Calculated properties

crystal	symmetry	theory	remark	result
cesium palladium fluoride (CsPdF3)	Pm-3m	DFT (r2SCAN)	-	total magnetic moment per formula unit 2.0 μB
Na2Y2Hg3	R-3m	r²SCAN+rVV10	-	net magnetic moment 0.00 μB/formula unit
samarium thulium silicide (Sm2TmSi2)	P4/mbm	DFT (r2SCAN)	4f moments left out; the magnetic order is undecided	magnetic moment 0.44 μB/formula unit
MgBr2	P-3m1	optB86b-vdW	-	net magnetisation per formula unit 0.00 Bohr magnetons
RhGaAl2 intermetallic	P42/mnm	DFT (r2SCAN)	-	net magnetisation per formula unit 0.00 Bohr magnetons
CuNiSe3	C2/m	DFT (r2SCAN)	-	total magnetic moment per formula unit 0.00 μB
Ti2NbVO8	Pmmm	DFT (LDA)	another spin order may be lower	total spin moment 1.54 μB per formula unit
cobalt nickel fluoride (CoNiF4)	Cmmm	LAK	-	total magnetic moment per formula unit 1.00 μB
Fe2Zn2OF6	Fd-3m	PBE+U	-	total spin moment 0.00 μB/formula unit
lithium copper gallium phosphide (Li2CuGaP2)	P-4m2	r²SCAN+rVV10	-	magnetic moment 0.00 μB/formula unit
Gd2CN2O2	P-3m1	OFR2	other calculations of this phase find no net moment	magnetic moment per formula unit 14.0 μB
Zr6SnBAs	P-6	DFT (r2SCAN)	-	total spin moment 0.00 μB/formula unit